Calculated properties

| Compound | Symmetry | Theory | Result |
|---|---|---|---|
| Cu3ZnO4 | Pmm2 | r2SCAN+rVV10 | unit-cell volume (8 atoms) 84.00 Å³; volume per atom 10.50 Å³ |
| Ba2PO4I | Pbcm | r2SCAN meta-GGA | unit-cell volume 640.3 Å³; number of atoms in the cell 32 |